DFT results

Task: estimate the DFT-r2SCAN result for Sc2BiTeO8 [No. 65].
Answer: plasma frequency 2.64 eV, rms Fermi velocity 5.90 ×10⁵ m/s, resistivity times mean free path 42.0 ×10⁻¹⁶ Ω m², lowest plasma frequency 0.24 eV, highest plasma frequency 4.38 eV and resistivity times mean free path along best axis 15.3 ×10⁻¹⁶ Ω m²

Task: estimate the DFT-HSE06 result for lithium scandium tin germanide (Li3Sc3SnGe2) [No. 189].
Answer: theoretical band gap 0.00 eV

Task: estimate the PBEsol+DMFT result for intermetallic FeCo2Pt5 [No. 38].
Answer: largest lasting moment of a d shell in the paramagnet 2.802 μB and largest instantaneous moment of a d shell 2.966 μB

Task: estimate the DFT-r2SCAN result for intermetallic LaScPd2Zn2 [No. 164].
Answer: resistivity times mean free path along worst axis 18.8 ×10⁻¹⁶ Ω m²